- Y3Ni2Si2 (Immm): DFT (r2SCAN) cell volume 281.7 Å³, number of formula units Z 2
- Ba$_{2}$Si$_{7}$Sr$_{3}$ (P-62m): DFT (r2SCAN) cell volume (12 atoms) 318.7 Å³
- SrAl$_{2}$O$_{4}$ (strontium monoaluminate) (C2): DFT (r2SCAN) cell volume 385.8 Å³, number of formula units Z 4
- Cd$_{2}$Cs$_{2}$Po$_{2}$S (C2/m): DFT (PBEsol) cell volume (14 atoms) 532.6 Å³